[r²SCAN+U+rVV10] AtBaMnO₂ (space group Cmcm): mean Bader charge (Ba) = 1.55 e, mean Bader charge (Mn) = 1.71 e, mean Bader charge (O) = -1.27 e, mean Bader charge (At) = -0.71 e
[DFT-r2SCAN] K₃O₈PaSi₂ (space group P3̄m1): mean Bader charge (K) = 0.87 e, mean Bader charge (Pa) = 3.08 e, mean Bader charge (Si) = 3.30 e, mean Bader charge (O) = -1.54 e
[DFT-r2SCAN] CaMg₃Sn₂ (space group C2/m): mean Bader charge (Ca) = 1.41 e, mean Bader charge (Mg) = 1.41 e, mean Bader charge (Sn) = -2.83 e
[DFT-r2SCAN] Ga₂InY₂ (space group P4/mbm): mean Bader charge (Y) = 1.56 e, mean Bader charge (In) = -0.64 e, mean Bader charge (Ga) = -1.24 e
[DFT-r2SCAN] BaGa₂Ge₂ (space group P3̄m1): mean Bader charge (Ba) = 1.23 e, mean Bader charge (Ga) = 0.28 e, mean Bader charge (Ge) = -0.89 e
[DFT-r2SCAN] Er₄Ge₆Rh₇ (space group Im3̄m): mean Bader charge (Er) = 1.69 e, mean Bader charge (Rh) = -0.76 e, mean Bader charge (Ge) = -0.25 e
[DFT-r2SCAN] Er3Ni13B2 (space group P6/mmm): mean Bader charge (Er) = 1.64 e, mean Bader charge (Ni) = -0.33 e, mean Bader charge (B) = -0.33 e
[r²SCAN+rVV10] TbAg₃(CN)₆·3H₂O (space group P6₃/mcm): mean Bader charge (Ag) = 0.46 e, mean Bader charge (Tb) = 2.34 e, mean Bader charge (C) = 0.85 e, mean Bader charge (O) = -1.24 e, mean Bader charge (N) = -1.48 e, mean Bader charge (H) = 0.63 e
[DFT-r2SCAN] CaPd₈PtSr₂ (space group R3̄m): mean Bader charge (Sr) = 1.35 e, mean Bader charge (Ca) = 1.47 e, mean Bader charge (Pd) = -0.41 e, mean Bader charge (Pt) = -0.87 e
[DFT-r2SCAN] NaDy(SO₄)₂·H₂O (space group P3₁21): mean Bader charge (Na) = 0.91 e, mean Bader charge (Dy) = 2.35 e, mean Bader charge (H) = 0.63 e, mean Bader charge (S) = 4.10 e, mean Bader charge (O) = -1.41 e
[DFT-r2SCAN] CoPPa (space group P3̄m1): mean Bader charge (Pa) = 1.68 e, mean Bader charge (Co) = -0.50 e, mean Bader charge (P) = -1.18 e
[r²SCAN+rVV10] C₁₁H₂₀PPd (space group P1̄): mean Bader charge (Pd) = 0.12 e, mean Bader charge (C) = -0.22 e, mean Bader charge (P) = 1.80 e, mean Bader charge (H) = 0.02 e